First-principles data

- Y4Bi2AsTe (P2/m, #10): r2SCAN+rVV10 Y–As nearest-neighbor distance 2.95 angstrom, Y–Bi nearest-neighbor distance 3.05 angstrom, Y–Te nearest-neighbor distance 3.08 angstrom
- La3TaO7 (P-1, #2): r2SCAN shifted to the HSE06 gap index of refraction at 589 nm for light polarized 29° from the c-axis 2.06, refractive index at 589 nm in a direction 46° from the a axis 2.07, index of refraction at 35° to the b-axis for a wavelength of 589 nm 2.09
- La2RhAu (R-3m, #166): r2SCAN Fermi-level DOS projected onto La 5d orbitals (per eV per La atom) 0.57, Fermi-level DOS projected onto La 4f orbitals (per eV per La atom) 0.064, Fermi-level DOS projected onto Rh 4d orbitals (per eV per Rh atom) 0.075, Fermi-level DOS projected onto Au 5d orbitals (per eV per Au atom) 0.031
- Bi2Sb (Pmma, #51): r2SCAN+rVV10 density ρ 8.86 g cm⁻³, energy above the lowest-energy combination of other phases 55 meV/atom, cohesive energy 2.56 eV atom⁻¹, DOS at EF 0.30 per eV per atom [expt.: Bi2Sb (R-3m): density 8.886 g/cm³ (287.15 K, specific gravity of Bi-Sb alloy)]